* ordered Sc1.5Ga0.5N (P63/mmc, No. 194), element: Ga, at: M: r2SCAN, harmonic root-mean-square displacement of Ga along one axis at 0 K by r2SCAN 0.0544 Å, root-mean-square displacement of Ga along one axis at 298 K by r2SCAN 0.143 Å
* Zr9Re4B (P63/mmc): r2SCAN volume 19.3 Å³ per atom
* F-43m ZnTe(110) on P-4m2 AlGaAs2(001) [zincblende (100)]: r2SCAN+rVV10 work of separation 0.27 J/m², shortest distance across 2.45 Å, interface dipole -0.01 eV
* RbTlSnCl4 (I4mm, No. 107): r2SCAN+rVV10 energy above hull 91 meV/atom, cohesive energy 3.16 eV/atom, density 3.81 g/cm³, formation energy with spin-orbit coupling -1.433 eV/atom
* Hg7Se6Te (R3m): MACE-MPA-0 (machine-learned potential) lowest optical phonon at the zone centre (negative if imaginary) 14.48 cm⁻¹
* ordered Ba1.5Sr0.5SnO3 (P-3m1, No. 164): r2SCAN+rVV10 energy of formation -2.54 eV per atom
* LiH (Fm-3m, No. 225): r2SCAN rms displacement along one axis at 298 K (Li) 0.117 Å, rms displacement along one axis at 298 K (H) 0.149 Å
* LiTbSe2 (R-3m, No. 166): r2SCAN hole mass (in the ab plane) 1.9 m_e, hole mass (along c) 0.35 m_e
* Fm-3m LaTe(100) on Fm-3m Pt(111): r2SCAN+rVV10 work of separation 2.98 J/m², shortest distance across 2.65 Å, contact potential -2.91 eV
* RhCu2Ga (P4/mmm, No. 123), +2% [110] uniaxial strain: SevenNet-0 (machine-learned potential) (remark: without LO-TO splitting) top optical phonon 222 cm⁻¹
* CdGe0.875Si0.125P2 (I-42d), random alloy: r2SCAN mean nearest neighbour distances (Ge–P) 2.34 Å, mean nearest neighbour distances (Si–P) 2.27 Å
* ordered Si0.5Ge0.125Sn0.375 (Pmm2, No. 25), at 2 gigapascals: HSE06 volume 24.7 Å³ per atom
* Mg2Pt (I4/mcm, No. 140), dilute Mn impurity: r2SCAN (remark: it replaces Mg) heat of solution at saturation 0.35 eV, change of volume -3.7 Å³ per solute atom, solute moment 4.2 μB
* Cu5PdNi2 (I4/mmm, No. 139): HSE06 bulk modulus 153 GPa
* SrSnS3 (Pnma, No. 62): HSE06+SOC undoped Seebeck coefficient (a, 900 K) 532 μV/K, undoped Seebeck coefficient (b, 900 K) -414 μV/K, undoped Seebeck coefficient (c, 900 K) -923 μV/K
* Nb3MoO8 (Cm, No. 8), (001)-oriented surface, outermost layer O, subsurface O and NbMoO: r2SCAN work function 3.29 eV
* Cr2Zn9Ga3 (P-3m1, No. 164): r2SCAN states at the Fermi level 0.44 per eV per atom
* CrP2Se6 (R3): r2SCAN+rVV10 elastic constant (C15) 2.3 GPa
* CsGaUS4 (P21/m): HSE06 theoretical band gap 2.33 eV
* BaAl(BO3)F2 (P-62c, No. 190), Mg_Al: r2SCAN with HSE06 band edges transition level above valence band (0/-1) 2.21 eV, transition level below conduction band (0/-1) 6.09 eV
* TaVNb2W2C6 (Amm2, No. 38): WC (remark: doubtful: it includes the strain energy of another functional's geometry) energy of formation -0.34 eV per atom
* Gd2Mn2Ni5Cu3 (R3m): r2SCAN largest atomic moment 7.10 μB, magnetisation 0.32 T, size of the spin polarisation at Fermi level 42 %, lead of parallel spins over the best other order -37 meV per magnetic atom
* graftonite-type Mn3(PO4)2: r2SCAN+U energy of formation -2.43 eV per atom [experiment: Mn3(PO4)2 (amorphous): formation enthalpy -737.5 kcal/mol, or -2.46 eV/atom (amorphous or colloidal precipitate)]
* Ag3ZnIn (P213, No. 198): PBEsol energy of formation -0.01 eV per atom